Computed values

Task: estimate the r2SCAN+D3(BJ)-ATM result for orthorhombic lanthanum disulphide.
Answer: cell volume (24 atoms) 552.3 Å³ and volume per atom 23.01 Å³

Task: estimate the r²SCAN result for As7 Fe6 Ge1 Mn2 (Pm, No. 6).
Answer: volume of the conventional unit cell (16 atoms) 232.8 Å³

Q: What does r²SCAN give for Al3 Ca7 N2 (Cmmm, No. 65)?
A: The conventional cell volume is 572.2 Å³ and the number of formula units Z is 2.

Task: estimate the HSE06+D3 result for Sn5Te6 (R-3m).
Answer: conventional cell volume (hexagonal axes, 33 atoms) 988.4 Å³

Task: estimate the PET-OMAD-S (machine-learned potential) result for Al12 Nb1 (Im-3, No. 204).
Answer: unit cell volume 439.0 Å³ and number of formula units Z 2

Q: What does r²SCAN give for K1 O3 Pt1 (Pm-3m, No. 221)?
A: The cell volume V (Z = 1) is 62.60 Å³ and the volume per atom is 12.52 Å³.

Task: estimate the WC result for VSe (Cmcm).
Answer: volume of the unit cell 138.7 Å³, number of formula units Z 4 and volume per atom 17.33 Å³

Q: What does r2SCAN+rVV10 give for NaLi2Zn3P3 (R3m)?
A: The unit cell volume (hexagonal axes, 27 atoms) is 421.2 Å³.

Task: estimate the r2SCAN+rVV10 result for orthorhombic Ag2CdGeSe4.
Answer: conventional cell volume 414.2 Å³ and number of atoms in the cell 16

Q: What does r2SCAN+rVV10 give for Cs1 Fe2 Rb1 Te4 (C2, No. 5)?
A: The unit cell volume is 580.6 Å³, the number of formula units Z is 2 and the volume per atom is 36.29 Å³.

Task: estimate the PBEsol result for rock salt plutonium monoarsenide.
Answer: cell volume V (Z = 4) 189.4 Å³

Q: What does MS-B86bl give for HfV3P2 (I4mm)?
A: The unit-cell volume is 167.6 Å³ and the number of formula units Z is 2.